DFT results

1. monoclinic BaNbP2O8 (C2/m): r²SCAN E above hull 13 meV/atom, cohesive energy of the solid 5.97 eV atom⁻¹, density 3.97 g/cm³
2. rhombohedral Cr6BaS8 (R-3): r²SCAN E above hull 16 meV/atom, cohesive energy of the solid 4.26 eV atom⁻¹, density 3.99 g/cm³
3. CsNa2TaO4 (I-42m): r²SCAN E above hull 59 meV/atom, cohesive energy of the solid 5.20 eV atom⁻¹, density 4.90 g/cm³, SOC-corrected formation energy -2.432 eV atom⁻¹
4. rhombohedral AlScMgO4 (R3m): r²SCAN E above hull 54 meV/atom, cohesive energy of the solid 6.33 eV atom⁻¹, density 3.54 g/cm³
5. monoclinic HfSrTe3 (C2/m): r²SCAN+rVV10 E above hull 97 meV/atom, cohesive energy of the solid 4.54 eV atom⁻¹, density 5.92 g/cm³, SOC-corrected formation energy -1.300 eV atom⁻¹
6. orthorhombic Ba2As2S5 (Pca2_1): r²SCAN+rVV10 E above hull 0.0 meV/atom, cohesive energy of the solid 4.19 eV atom⁻¹, density 4.08 g/cm³
7. monoclinic W2FeCl10 (C2/c): r²SCAN+U+rVV10 E above hull 21 meV/atom, density 4.09 g/cm³
8. rhombohedral Cs2SrTe2O6 (R-3m): r²SCAN E above hull 8 meV/atom, cohesive energy of the solid 4.08 eV atom⁻¹, density 4.80 g/cm³, SOC-corrected formation energy -1.822 eV atom⁻¹
9. Na2N2O3·H2O (Pbcm): r²SCAN E above hull 152 meV/atom, cohesive energy of the solid 3.68 eV atom⁻¹, density 2.30 g/cm³
10. monoclinic PuLaSr2O6 (P2_1/c): r²SCAN+U E above hull 3 meV/atom, density 6.71 g/cm³
11. Cu2V2O7 (C2/m): r²SCAN+U E above hull 16 meV/atom, density 3.93 g/cm³; vs observed: Cu2V2O7 (β (ziesite), C2/c): density = 3.869 g/cm³ (calculated from X-ray cell)
12. BaCaSn2Cl8 (P-1): r²SCAN+rVV10 E above hull 68 meV/atom, cohesive energy of the solid 3.82 eV atom⁻¹, density 3.16 g/cm³, SOC-corrected formation energy -1.995 eV atom⁻¹
13. triclinic HPTeO5 (P-1): r²SCAN E above hull 107 meV/atom, cohesive energy of the solid 4.29 eV atom⁻¹, density 3.88 g/cm³, SOC-corrected formation energy -1.506 eV atom⁻¹
14. tetragonal Cr2LaNaO8 (I-4m2): r²SCAN E above hull 0.0 meV/atom, cohesive energy of the solid 5.30 eV atom⁻¹, density 3.75 g/cm³
15. rhombohedral Y6SeO12 (R-3): r²SCAN E above hull 8 meV/atom, cohesive energy of the solid 6.47 eV atom⁻¹, density 5.33 g/cm³
16. cubic UNaF6 (Fm-3m): r²SCAN+U E above hull 0.0 meV/atom, density 3.76 g/cm³